{"formula": "Li4Zn4As3P", "sg": "P-43m", "xc": "r²SCAN", "conventional cell volume [Å³]": 200.7, "number of atoms in the cell": 12}
{"formula": "Ag2CuAl4", "sg": "Imm2", "xc": "r²SCAN+D3(BJ)-ATM", "conventional cell volume [Å³]": 214.2, "number of formula units Z": 2, "volume per atom [Å³]": 15.30}
{"formula": "chrome carbide", "sg": "Pnma", "xc": "revTPSS", "conventional cell volume [Å³]": 171.4, "number of formula units Z": 4}
{"formula": "Rh2NiSe6", "sg": "C2/m", "xc": "PET-OMat-S (machine-learned potential)", "conventional cell volume (Z = 2) [Å³]": 346.3}
{"formula": "CaMgSe2", "sg": "Cmcm", "xc": "PET-OMAD-S+D3(BJ) (machine-learned potential)", "conventional cell volume (Z = 4) [Å³]": 381.0}
{"formula": "TiRu3B", "sg": "Pm-3m", "xc": "r²SCAN+rVV10", "conventional cell volume [Å³]": 65.42, "number of atoms in the cell": 5, "volume per atom [Å³]": 13.08}
{"formula": "monoclinic silver(II) oxide", "xc": "DFT-LDA", "conventional cell volume [Å³]": 101.7, "number of formula units Z": 4}
{"formula": "Mn2Fe2In3Ga", "sg": "Fmmm", "xc": "SevenNet-l3i5 (machine-learned potential)", "remark": "not the ground state; doubtful: it relaxed to a cell whose proportions differ from the given one's by over 8%", "conventional cell volume [Å³]": 516.3, "number of formula units Z": 4, "volume per atom [Å³]": 16.13}
{"formula": "BaSrTaNbO7", "sg": "Cm", "xc": "r²SCAN", "conventional cell volume (Z = 4) [Å³]": 635.4}
{"formula": "Mg2ScWS5O", "sg": "P1", "xc": "r²SCAN", "conventional cell volume (10 atoms) [Å³]": 184.6}
{"formula": "InAlN2", "sg": "I-42d", "xc": "PET-OMat-S (machine-learned potential)", "conventional cell volume [Å³]": 209.0, "number of formula units Z": 4, "volume per atom [Å³]": 13.06}
{"formula": "neodymium gallate", "sg": "R-3c", "xc": "MACE-MPA-0 (machine-learned potential)", "conventional cell volume (hexagonal axes, 30 atoms) [Å³]": 355.1, "volume per atom [Å³]": 11.84}
{"formula": "CoRuAg14", "sg": "Cmmm", "xc": "GGA-PBEsol", "conventional cell volume [Å³]": 515.3, "number of atoms in the cell": 32, "volume per atom [Å³]": 16.10}
{"formula": "Ho5CuBi3", "sg": "P63/mcm", "xc": "r²SCAN", "conventional cell volume (18 atoms) [Å³]": 467.5}
{"formula": "Ga5AlN3Sb3", "sg": "Pm", "xc": "GGA-PBE", "conventional cell volume [Å³]": 273.8, "number of atoms in the cell": 12, "volume per atom [Å³]": 22.82}
{"formula": "Ta4ZrNb", "sg": "P2/m", "xc": "HSE", "conventional cell volume (Z = 1) [Å³]": 112.7}
{"formula": "TiCo4Al3", "sg": "I4/mmm", "xc": "GGA-PBEsol", "conventional cell volume (Z = 2) [Å³]": 186.7, "volume per atom [Å³]": 11.67}
{"formula": "YCo2B2", "sg": "I4/mmm", "xc": "r²SCAN+rVV10", "conventional cell volume [Å³]": 116.4, "number of atoms in the cell": 10}
{"formula": "MgNiO2", "sg": "I41/amd", "xc": "AM05", "remark": "not the ground state; doubtful", "conventional cell volume [Å³]": 143.8, "number of formula units Z": 4}
{"formula": "HgZnSe2", "sg": "Pmc21", "xc": "Stillinger-Weber (force field)", "conventional cell volume [Å³]": 202.6, "number of formula units Z": 2}
{"formula": "HfZrO2Se2", "sg": "Pmm2", "xc": "vdW-DF-cx", "conventional cell volume [Å³]": 118.3, "number of formula units Z": 1}
{"formula": "In3BO3", "sg": "P63/m", "xc": "GGA-PBEsol", "conventional cell volume [Å³]": 233.4, "number of formula units Z": 2}
{"formula": "Ca2Cu3Ge2", "sg": "C2/m", "xc": "r²SCAN", "conventional cell volume (Z = 2) [Å³]": 253.3}
{"formula": "Sc2Ru6B", "sg": "Fm-3m", "xc": "PET-MAD-S 1.6 (machine-learned potential)", "conventional cell volume (Z = 4) [Å³]": 511.9, "volume per atom [Å³]": 14.22}